First-principles data

Ba2Cu2FeF11 (P3_2, trigonal) by r2SCAN+U shifted to the HSE06 gap → onset of direct absorption at 1 per μm 4.84 eV, calculated onset above band gap 0.00 eV, onset of direct absorption at 10 per μm 5.60 eV, direct absorption at 589 nm 0.00 per μm, efficiency of an ideal solar cell 0.5 μm thick by direct absorption 0.0 %
RbPbCl3 (R-3, rhombohedral) by r2SCAN+rVV10 shifted to the HSE06 gap → onset of direct absorption at 1 per μm 5.00 eV, calculated onset above band gap 0.40 eV, onset of direct absorption at 10 per μm 5.32 eV, direct absorption at 589 nm 0.00 per μm, efficiency of an ideal solar cell 0.5 μm thick by direct absorption 0.0 %
Mn6O7F5 (P1, triclinic) by r2SCAN+U shifted to the HSE06 gap → onset of direct absorption at 1 per μm 3.00 eV, calculated onset above band gap 0.02 eV, onset of direct absorption at 10 per μm 3.19 eV, direct absorption at 589 nm 0.00 per μm, efficiency of an ideal solar cell 0.5 μm thick by direct absorption 4.4 %
PbReO4Cl (Pmn2_1, orthorhombic) by r2SCAN shifted to the HSE06 gap + SOC → onset of direct absorption at 1 per μm 4.36 eV, calculated onset above band gap 0.11 eV, onset of direct absorption at 10 per μm 4.49 eV, direct absorption at 589 nm 0.00 per μm, efficiency of an ideal solar cell 0.5 μm thick by direct absorption 0.0 %